Calculations on Cs$_2$Mn$_3$CrF$_{12}$ (R$\bar{3}$m) with r2SCAN+U yield a total magnetic moment per atom of 0.9 Bohr magnetons per atom.

Calculations on Mg2Ge3O8 (P63mc) with r2SCAN+U yield a total magnetic moment per atom of 0.0 Bohr magnetons per atom.

With r2SCAN+rVV10, we obtain for CuFeBr$_2$I$_2$ (P1) (+1% biaxial strain in the (010) plane) (remark: doubtful: it relaxed to a cell whose proportions differ from the given one's by over 8%) a total magnetic moment per atom of 0.0 Bohr magnetons per atom.

With r2SCAN+rVV10, we obtain for LiTlPaSe3 (P21/m) a total magnetic moment per atom of 0.0 Bohr magnetons per atom.

Calculations on Ra3GeO5 (I4/mcm) with DFT (r2SCAN) yield a total magnetic moment per atom of 0.0 Bohr magnetons per atom.

Calculations on MgGeS2 (P-3m1) with HSE06+D3 yield a total magnetic moment per atom of 0.0 Bohr magnetons per atom.

Calculations on LMP (Cc) with r2SCAN+U yield a total magnetic moment per atom of 0.0 Bohr magnetons per atom.

Calculations on HoTiGe (P4/nmm) with SCAN+rVV10 yield a total magnetic moment per atom of 1.7 Bohr magnetons per atom.

Calculations on Ti2Fe2Ni2GaAl (P-4m2) with DFT (r2SCAN) yield a total magnetic moment per atom of 0.2 Bohr magnetons per atom.

With DFT (r2SCAN), we obtain for Tl2NpO2F4 (C2/m) a total magnetic moment per atom of 0.1 Bohr magnetons per atom.

With DFT (r2SCAN), we obtain for Nb$_5$B$_6$ (Cmmm) a total magnetic moment per atom of 0.0 Bohr magnetons per atom.

With r2SCAN+rVV10, we obtain for BiIn$_3$Te$_2$ (P$\bar{3}$m1) a total magnetic moment per atom of 0.0 Bohr magnetons per atom.